formula  space group  functional  remark  magnetic moment [μB per formula unit]
BiAsTeS₂  No. 14  r2SCAN+D4  -  0.00
Mn₂CrSr₂P₃  No. 156  r2SCAN  -  0.00
InTa₂₄Se₇  No. 99  r2SCAN+rVV10  -  0.00
Zn₅MnIr₂  No. 139  vdW-DF-C09  another spin order may be lower  3.58
Al₃AgS₅  No. 1  r2SCAN+rVV10  -  0.00
Cu₃NaS₂  No. 122  r2SCAN+rVV10  -  0.00
CrBaSO  No. 11  HSE06  -  0.00
CaLi  No. 221  r2SCAN  -  0.00
Lu2MgTiO6  Cm  r2SCANh  -  0.00
NiAlO₅As  No. 2  r2SCAN+U  -  0.00
CuH₁₀P₄O₁₆  No. 2  r2SCAN+U+rVV10  -  0.00
Mo₃Ba₂Sb₃  No. 187  r2SCAN+rVV10  -  0.00
MgBi₂Se₄  No. 74  r2SCAN  -  0.00
Ag7PS6  P213  r2SCAN  -  0.00
Lu2CBr  P63/mmc  r2SCAN  -  0.00
Ni₅PdFeMn₃  No. 25  r2SCAN  doubtful: it relaxed to a cell whose proportions differ from the given one's by over 8%; another spin order may be lower  18.26
Zn₄CoO₅  No. 71  LAK  another spin order may be lower  3.0
Nb₂CeSb₄  No. 65  r2SCAN+rVV10  -  0.00
CuAgCo  No. 10  r2SCAN+rVV10  another spin order may be lower  1.89
Pt₁₅VMg₄  No. 123  r2SCAN  -  0.00
HoAs  Fm-3m  r2SCAN  not the ground state  4.01
M′-type samarium tantalate  -  r2SCAN  4f moments left out  0.00
CoZn₃Te₄  No. 215  r2SCAN+rVV10  -  0.00
Sn₂Eu  No. 164  r2SCAN  doubtful: it relaxed to a cell whose proportions differ from the given one's by over 8%; another spin order may be lower  7.03